monoclinic Rb₄AuHCl₂ (P2/m) was studied in r2SCAN+rVV10 shifted to the HSE06 gap, where its photon energy hν at the 1 per micron onset of direct absorption equals 3.63 eV, its calculated absorption onset energy minus bandgap equals 0.15 eV, its photon energy hν at the 10 per micron onset of direct absorption equals 4.18 eV, its absorption coefficient at 589 nm from direct transitions equals 0.00 per μm and its maximum theoretical PV efficiency for a 0.5-micrometer-thick absorber (direct absorption only) equals 0.8 %.
Within r2SCAN shifted to the HSE06 gap, orthorhombic RaCeO₃ (Imma) is found to have a photon energy hν at the 1 per micron onset of direct absorption of 4.47 eV, a calculated absorption onset energy minus bandgap of 0.38 eV, a photon energy hν at the 10 per micron onset of direct absorption of 4.64 eV, an absorption coefficient at 589 nm from direct transitions of 0.00 per μm and a maximum theoretical PV efficiency for a 0.5-micrometer-thick absorber (direct absorption only) of 0.0 %.
Within r2SCAN+U shifted to the HSE06 gap, triclinic Cu₃Cr₄(PO₄)₆ (P1̄) is found to have a photon energy hν at the 1 per micron onset of direct absorption of 3.26 eV, a calculated absorption onset energy minus bandgap of 0.01 eV, a photon energy hν at the 10 per micron onset of direct absorption of 3.43 eV, an absorption coefficient at 589 nm from direct transitions of 0.00 per μm and a maximum theoretical PV efficiency for a 0.5-micrometer-thick absorber (direct absorption only) of 2.4 %.
Within r2SCAN+rVV10 shifted to the HSE06 gap, monoclinic Rb₂(O₂)Br (C2/m) is found to have a photon energy hν at the 1 per micron onset of direct absorption of 4.34 eV, a calculated absorption onset energy minus bandgap of 1.58 eV, a photon energy hν at the 10 per micron onset of direct absorption of 7.42 eV, an absorption coefficient at 589 nm from direct transitions of 0.00 per μm and a maximum theoretical PV efficiency for a 0.5-micrometer-thick absorber (direct absorption only) of 0.3 %.
monoclinic Ba₂GdUO₆ (C2/m) was studied in r2SCAN+U shifted to the HSE06 gap, where its photon energy hν at the 1 per micron onset of direct absorption equals 5.33 eV, its calculated absorption onset energy minus bandgap equals 1.49 eV, its photon energy hν at the 10 per micron onset of direct absorption equals 5.56 eV, its absorption coefficient at 589 nm from direct transitions equals 0.00 per μm and its maximum theoretical PV efficiency for a 0.5-micrometer-thick absorber (direct absorption only) equals 0.0 %.
Within r2SCAN+U shifted to the HSE06 gap, monoclinic Na₂Li₂MnO₄ (C2/m) is found to have a photon energy hν at the 1 per micron onset of direct absorption of 3.36 eV, a calculated absorption onset energy minus bandgap of 0.46 eV, a photon energy hν at the 10 per micron onset of direct absorption of 3.78 eV, an absorption coefficient at 589 nm from direct transitions of 0.00 per μm and a maximum theoretical PV efficiency for a 0.5-micrometer-thick absorber (direct absorption only) of 1.6 %.
Within r2SCAN+U shifted to the HSE06 gap, β-sodium titanium(III) diphosphate is found to have a photon energy hν at the 1 per micron onset of direct absorption of 3.19 eV, a calculated absorption onset energy minus bandgap of 0.12 eV, a photon energy hν at the 10 per micron onset of direct absorption of 5.96 eV, an absorption coefficient at 589 nm from direct transitions of 0.00 per μm and a maximum theoretical PV efficiency for a 0.5-micrometer-thick absorber (direct absorption only) of 1.4 %.
MgSO4 (Pnma) was studied in r2SCAN shifted to the HSE06 gap, where its photon energy hν at the 1 per micron onset of direct absorption equals 9.12 eV, its calculated absorption onset energy minus bandgap equals 1.28 eV, its photon energy hν at the 10 per micron onset of direct absorption equals 9.88 eV, its absorption coefficient at 589 nm from direct transitions equals 0.00 per μm and its maximum theoretical PV efficiency for a 0.5-micrometer-thick absorber (direct absorption only) equals 0.0 %.
rhombohedral ThHTeI (R3m) was studied in r2SCAN+rVV10 shifted to the HSE06 gap, where its photon energy hν at the 1 per micron onset of direct absorption equals 2.77 eV, its calculated absorption onset energy minus bandgap equals 0.21 eV, its photon energy hν at the 10 per micron onset of direct absorption equals 3.16 eV, its absorption coefficient at 589 nm from direct transitions equals 0.00 per μm and its maximum theoretical PV efficiency for a 0.5-micrometer-thick absorber (direct absorption only) equals 6.8 %.
Within r2SCAN+rVV10 shifted to the HSE06 gap, tetragonal CsRbNa₂S₂ (P4mm) is found to have a photon energy hν at the 1 per micron onset of direct absorption of 3.59 eV, a calculated absorption onset energy minus bandgap of 0.14 eV, a photon energy hν at the 10 per micron onset of direct absorption of 4.26 eV, an absorption coefficient at 589 nm from direct transitions of 0.00 per μm and a maximum theoretical PV efficiency for a 0.5-micrometer-thick absorber (direct absorption only) of 0.8 %.
monoclinic CsNpF₅ (C2/c) was studied in r2SCAN shifted to the HSE06 gap, where its photon energy hν at the 1 per micron onset of direct absorption equals 5.58 eV, its calculated absorption onset energy minus bandgap equals 1.47 eV, its photon energy hν at the 10 per micron onset of direct absorption equals 7.94 eV, its absorption coefficient at 589 nm from direct transitions equals 0.00 per μm and its maximum theoretical PV efficiency for a 0.5-micrometer-thick absorber (direct absorption only) equals 0.0 %.
Li4Sr3Ge2N6 (C2/m) was studied in r2SCAN shifted to the HSE06 gap, where its photon energy hν at the 1 per micron onset of direct absorption equals 3.63 eV, its calculated absorption onset energy minus bandgap equals 0.23 eV, its photon energy hν at the 10 per micron onset of direct absorption equals 4.23 eV, its absorption coefficient at 589 nm from direct transitions equals 0.00 per μm and its maximum theoretical PV efficiency for a 0.5-micrometer-thick absorber (direct absorption only) equals 0.7 %.
Within r2SCAN shifted to the HSE06 gap, orthorhombic potassium fluoborate is found to have a photon energy hν at the 1 per micron onset of direct absorption of 11.27 eV, a calculated absorption onset energy minus bandgap of 0.64 eV, a photon energy hν at the 10 per micron onset of direct absorption of 11.71 eV, an absorption coefficient at 589 nm from direct transitions of 0.00 per μm and a maximum theoretical PV efficiency for a 0.5-micrometer-thick absorber (direct absorption only) of 0.0 %.
trigonal Sm₂O₂Se (P3̄m1) was studied in r2SCAN shifted to the HSE06 gap (remark: 4f levels left out), where its photon energy hν at the 1 per micron onset of direct absorption equals 4.08 eV, its calculated absorption onset energy minus bandgap equals 0.96 eV, its photon energy hν at the 10 per micron onset of direct absorption equals 4.67 eV, its absorption coefficient at 589 nm from direct transitions equals 0.00 per μm and its maximum theoretical PV efficiency for a 0.5-micrometer-thick absorber (direct absorption only) equals 0.1 %.
Within r2SCAN+rVV10 shifted to the HSE06 gap, tetragonal RbTlCaCl₄ (I4mm) is found to have a photon energy hν at the 1 per micron onset of direct absorption of 5.49 eV, a calculated absorption onset energy minus bandgap of 0.01 eV, a photon energy hν at the 10 per micron onset of direct absorption of 5.73 eV, an absorption coefficient at 589 nm from direct transitions of 0.00 per μm and a maximum theoretical PV efficiency for a 0.5-micrometer-thick absorber (direct absorption only) of 0.0 %.
rhombohedral Ca₂BiTaO₆ (R3̄) was studied in r2SCAN shifted to the HSE06 gap, where its photon energy hν at the 1 per micron onset of direct absorption equals 3.69 eV, its calculated absorption onset energy minus bandgap equals 0.26 eV, its photon energy hν at the 10 per micron onset of direct absorption equals 3.93 eV, its absorption coefficient at 589 nm from direct transitions equals 0.00 per μm and its maximum theoretical PV efficiency for a 0.5-micrometer-thick absorber (direct absorption only) equals 0.9 %.
Within r2SCAN+U shifted to the HSE06 gap, CaMg14MnO16 (Pmmm) is found to have a photon energy hν at the 1 per micron onset of direct absorption of 5.16 eV, a calculated absorption onset energy minus bandgap of 1.57 eV, a photon energy hν at the 10 per micron onset of direct absorption of 6.35 eV, an absorption coefficient at 589 nm from direct transitions of 0.00 per μm and a maximum theoretical PV efficiency for a 0.5-micrometer-thick absorber (direct absorption only) of 0.0 %.
triclinic Ba₂CaV₂Si₄O₁₄ (P1) was studied in r2SCAN+U shifted to the HSE06 gap, where its photon energy hν at the 1 per micron onset of direct absorption equals 3.45 eV, its calculated absorption onset energy minus bandgap equals 0.10 eV, its photon energy hν at the 10 per micron onset of direct absorption equals 6.36 eV, its absorption coefficient at 589 nm from direct transitions equals 0.00 per μm and its maximum theoretical PV efficiency for a 0.5-micrometer-thick absorber (direct absorption only) equals 0.6 %.
Ca3Al2(SO4)(OH)2F8·2H2O (C2/c) was studied in r2SCAN shifted to the HSE06 gap, where its photon energy hν at the 1 per micron onset of direct absorption equals 8.86 eV, its calculated absorption onset energy minus bandgap equals 1.05 eV, its photon energy hν at the 10 per micron onset of direct absorption equals 9.41 eV, its absorption coefficient at 589 nm from direct transitions equals 0.00 per μm and its maximum theoretical PV efficiency for a 0.5-micrometer-thick absorber (direct absorption only) equals 0.0 %.
trigonal CsLiTeBr₆ (P312) was studied in r2SCAN+rVV10 shifted to the HSE06 gap, where its photon energy hν at the 1 per micron onset of direct absorption equals 3.38 eV, its calculated absorption onset energy minus bandgap equals 0.06 eV, its photon energy hν at the 10 per micron onset of direct absorption equals 3.38 eV, its absorption coefficient at 589 nm from direct transitions equals 0.00 per μm and its maximum theoretical PV efficiency for a 0.5-micrometer-thick absorber (direct absorption only) equals 1.8 %.
Within r2SCAN shifted to the HSE06 gap, LiGa2SbO6 (C2/c) is found to have a photon energy hν at the 1 per micron onset of direct absorption of 3.98 eV, a calculated absorption onset energy minus bandgap of 0.14 eV, a photon energy hν at the 10 per micron onset of direct absorption of 5.08 eV, an absorption coefficient at 589 nm from direct transitions of 0.00 per μm and a maximum theoretical PV efficiency for a 0.5-micrometer-thick absorber (direct absorption only) of 0.1 %.
Within r2SCAN shifted to the HSE06 gap, monoclinic NaTa(AsO₄)₂ (C2/m) is found to have a photon energy hν at the 1 per micron onset of direct absorption of 4.76 eV, a calculated absorption onset energy minus bandgap of 0.78 eV, a photon energy hν at the 10 per micron onset of direct absorption of 5.51 eV, an absorption coefficient at 589 nm from direct transitions of 0.00 per μm and a maximum theoretical PV efficiency for a 0.5-micrometer-thick absorber (direct absorption only) of 0.0 %.
triclinic C₁₄H₂₈N₁₂O₁₀ (P1̄) was studied in r2SCAN+rVV10 shifted to the HSE06 gap, where its photon energy hν at the 1 per micron onset of direct absorption equals 5.71 eV, its calculated absorption onset energy minus bandgap equals 0.02 eV, its photon energy hν at the 10 per micron onset of direct absorption equals 5.75 eV, its absorption coefficient at 589 nm from direct transitions equals 0.00 per μm and its maximum theoretical PV efficiency for a 0.5-micrometer-thick absorber (direct absorption only) equals 0.0 %.
monoclinic YbWN₃ (C2/c) was studied in r2SCAN shifted to the HSE06 gap, where its photon energy hν at the 1 per micron onset of direct absorption equals 2.92 eV, its calculated absorption onset energy minus bandgap equals 0.08 eV, its photon energy hν at the 10 per micron onset of direct absorption equals 3.02 eV, its absorption coefficient at 589 nm from direct transitions equals 0.00 per μm and its maximum theoretical PV efficiency for a 0.5-micrometer-thick absorber (direct absorption only) equals 5.4 %.
Within r2SCAN+U shifted to the HSE06 gap, CsFe(SeO4)2 (P-3m1) is found to have a photon energy hν at the 1 per micron onset of direct absorption of 3.89 eV, a calculated absorption onset energy minus bandgap of 0.26 eV, a photon energy hν at the 10 per micron onset of direct absorption of 4.15 eV, an absorption coefficient at 589 nm from direct transitions of 0.00 per μm and a maximum theoretical PV efficiency for a 0.5-micrometer-thick absorber (direct absorption only) of 0.2 %.
monoclinic Pb₃ZrTi₂O₉ (Cm) was studied in r2SCAN shifted to the HSE06 gap, where its photon energy hν at the 1 per micron onset of direct absorption equals 4.15 eV, its calculated absorption onset energy minus bandgap equals 0.77 eV, its photon energy hν at the 10 per micron onset of direct absorption equals 4.60 eV, its absorption coefficient at 589 nm from direct transitions equals 0.00 per μm and its maximum theoretical PV efficiency for a 0.5-micrometer-thick absorber (direct absorption only) equals 0.0 %.
Within r2SCAN shifted to the HSE06 gap, rhombohedral Mg₂InNbO₆ (R3) is found to have a photon energy hν at the 1 per micron onset of direct absorption of 5.15 eV, a calculated absorption onset energy minus bandgap of 0.27 eV, a photon energy hν at the 10 per micron onset of direct absorption of 5.36 eV, an absorption coefficient at 589 nm from direct transitions of 0.00 per μm and a maximum theoretical PV efficiency for a 0.5-micrometer-thick absorber (direct absorption only) of 0.0 %.
C4H16Mn2N2O14P2 (P21/c) was studied in r2SCAN+U+rVV10 shifted to the HSE06 gap, where its photon energy hν at the 1 per micron onset of direct absorption equals 3.79 eV, its calculated absorption onset energy minus bandgap equals 0.04 eV, its photon energy hν at the 10 per micron onset of direct absorption equals 6.77 eV, its absorption coefficient at 589 nm from direct transitions equals 0.00 per μm and its maximum theoretical PV efficiency for a 0.5-micrometer-thick absorber (direct absorption only) equals 0.2 %.
orthorhombic permanganate of potash (KMnO₄) (Pnma) was studied in r2SCAN shifted to the HSE06 gap, where its photon energy hν at the 1 per micron onset of direct absorption equals 3.36 eV, its calculated absorption onset energy minus bandgap equals 0.04 eV, its photon energy hν at the 10 per micron onset of direct absorption equals 3.42 eV, its absorption coefficient at 589 nm from direct transitions equals 0.00 per μm and its maximum theoretical PV efficiency for a 0.5-micrometer-thick absorber (direct absorption only) equals 1.9 %.
trigonal Cs₃RbCd₂H₈ (P3̄m1) was studied in r2SCAN shifted to the HSE06 gap, where its photon energy hν at the 1 per micron onset of direct absorption equals 4.77 eV, its calculated absorption onset energy minus bandgap equals 0.26 eV, its photon energy hν at the 10 per micron onset of direct absorption equals 4.94 eV, its absorption coefficient at 589 nm from direct transitions equals 0.00 per μm and its maximum theoretical PV efficiency for a 0.5-micrometer-thick absorber (direct absorption only) equals 0.0 %.
Within r2SCAN+rVV10 shifted to the HSE06 gap, RbAgPu2Cl8 (P2/m) is found to have a photon energy hν at the 1 per micron onset of direct absorption of 3.89 eV, a calculated absorption onset energy minus bandgap of 0.47 eV, an absorption coefficient at 589 nm from direct transitions of 0.00 per μm and a maximum theoretical PV efficiency for a 0.5-micrometer-thick absorber (direct absorption only) of 0.3 %.
monoclinic C₁₀H₁₈O₄S₂ (P2₁/c) was studied in r2SCAN+rVV10 shifted to the HSE06 gap, where its photon energy hν at the 1 per micron onset of direct absorption equals 5.94 eV, its calculated absorption onset energy minus bandgap equals 0.03 eV, its photon energy hν at the 10 per micron onset of direct absorption equals 6.47 eV, its absorption coefficient at 589 nm from direct transitions equals 0.00 per μm and its maximum theoretical PV efficiency for a 0.5-micrometer-thick absorber (direct absorption only) equals 0.0 %.